Calculated properties

Within r²SCAN with HSE06 band edges, the Sr(i) defect in hexagonal AgSrP [P6_3/mmc] (optimal growth conditions for forming the defect) (remark: further charges may be stable) is found to have a formation energy with Fermi level at valence band top (charge +2) of 3.69 eV and a formation energy with Fermi level at valence band top (charge +1) of 4.26 eV.
Within r2SCAN, Cu3PSe4 [Pmn21] is found to have an electron Frohlich coupling of 0.052, an electron polaron binding of 1.3 meV, an electron polaron mass of 0.087 m_e, a hole Frohlich coupling of 0.118, a hole polaron binding of 3.1 meV and a mean longitudinal polar phonon of 25 meV.
Within r2SCAN, triclinic Cu11Y6O24 [P-1] is found to have an energy above hull of 28 meV/atom, a cohesive energy of 5.20 eV/atom and a density of 5.92 g/cm³.
The Mg(Y) defect in wakefieldite (yttrium orthovanadate) (optimal growth conditions for forming the defect) was studied in r²SCAN with HSE06 band edges, where its formation energy with Fermi level at valence band top (charge +1) equals 1.70 eV, its formation energy with Fermi level at valence band top (charge 0) equals 2.72 eV and its formation energy with Fermi level at valence band top (charge -1) equals 3.75 eV.
RhIr2Sn4 [C2/m] was studied in r2SCAN, where its unscreened plasma energy of free electrons equals 4.16 eV, its least unscreened plasma energy over polarisations equals 2.80 eV, its lowest plasmon equals 15.86 eV, its sunlight absorbed by an opaque piece equals 48 %, its daylight through a 10 nm film equals 29 % and its width of hyperbolic range equals 0.00 eV.
cubic InDy3C [Pm-3m] was studied in r2SCAN, where its states at the Fermi level equals 0.078 per eV per atom.
N substituting for As (site 6 of 8) in Ga3AlAs4 [P3m1] (1 in 24) was studied in r2SCAN, where its substitution energy equals 0.88 eV.
AlAs/AlAs0.875Sb0.125 on AlAs(001) was studied in HSE06+SOC, where its electron barrier from the first layer into the second equals -0.0481 eV, its hole barrier from the first layer into the second equals -0.298 eV, its computed first layer's gap equals 1.99 eV and its computed second layer's gap equals 1.65 eV.